{"formula": "intermetallic Ba2IrPd3Sn4", "sg": "#115", "case": "119Sn Mössbauer spectroscopy", "xc": "r2SCAN", "mean IS (vs. CaSnO3 or SnO2) [mm/s]": 1.90}
{"formula": "intermetallic Y5Sn4", "sg": "#62", "case": "119Sn Mössbauer spectroscopy", "xc": "r2SCAN", "mean IS (vs. CaSnO3 or SnO2) [mm/s]": 1.83}
{"formula": "Sr2PtSn6", "sg": "Amm2", "case": "119Sn Mössbauer spectrum", "xc": "r2SCAN", "mean IS (vs. CaSnO3 or SnO2) [mm/s]": 2.14}
{"formula": "Sr2NiIr3Sn4", "sg": "P-4m2", "case": "119Sn Mössbauer spectrum", "xc": "r2SCAN", "mean IS (vs. CaSnO3 or SnO2) [mm/s]": 1.63}